{"formula": "VNiPt2", "sg": "Pmmn", "xc": "r²SCAN", "bulk modulus [GPa]": 263}